Computed values

C2SiSnV4 [P-6m2, no. 187] / r2SCAN / interband ε_2 at 3 eV 14 / interband ε_2 at 5 eV 14
AcAuMg2 [Cmcm, no. 63] / r2SCAN / interband ε_2 at 3 eV 9.3 / interband ε_2 at 5 eV 3.2
rock-salt europium(II) telluride [Fm-3m, no. 225] / r2SCAN+rVV10 / interband ε_2 at 0.5 eV 10 / interband ε_2 at 0.75 eV 6.4 / interband ε_2 at 1 eV 4.5 / interband ε_2 at 1.25 eV 3.4 / interband ε_2 at 1.5 eV 2.7 / interband ε_2 at 2 eV 2.0
MnMoNb4 [P4/mmm, no. 123] / r2SCAN / interband ε_2 at 0.5 eV 71 / interband ε_2 at 0.75 eV 41 / interband ε_2 at 1 eV 39 / interband ε_2 at 1.25 eV 43 / interband ε_2 at 1.5 eV 36 / interband ε_2 at 2 eV 33
In8MgPd6 [R-3, no. 148] / r2SCAN / interband ε_2 at 3 eV 14 / interband ε_2 at 5 eV 6.6
AlMnPt6 [P4/mmm, no. 123] / r2SCAN / interband ε_2 at 0.5 eV 37 / interband ε_2 at 0.75 eV 43 / interband ε_2 at 1 eV 35 / interband ε_2 at 1.25 eV 29 / interband ε_2 at 1.5 eV 25 / interband ε_2 at 2 eV 26
Cu3Hf2In2Ni [P3m1, no. 156] / r2SCAN / interband ε_2 at 3 eV 14 / interband ε_2 at 5 eV 10
MgPt6In [P4/mmm] / r2SCAN / interband ε_2 at 0.5 eV 49 / interband ε_2 at 0.75 eV 36 / interband ε_2 at 1 eV 32 / interband ε_2 at 1.25 eV 30 / interband ε_2 at 1.5 eV 32 / interband ε_2 at 2 eV 33
In2Sr3Zn2 [C2/m, no. 12] / r2SCAN / interband ε_2 at 3 eV 6.7 / interband ε_2 at 5 eV 3.9
Co2Hf5Pt [I4/mcm, no. 140] / r2SCAN / interband ε_2 at 3 eV 15 / interband ε_2 at 5 eV 10
Co2HfSi2 [I4/mmm, no. 139] / r2SCAN / interband ε_2 at 3 eV 11 / interband ε_2 at 5 eV 8.4
IrOSc3 [R-3c, no. 167] / r2SCAN / interband ε_2 at 0.5 eV 33 / interband ε_2 at 0.75 eV 25 / interband ε_2 at 1 eV 22 / interband ε_2 at 1.25 eV 19 / interband ε_2 at 1.5 eV 12 / interband ε_2 at 2 eV 9.6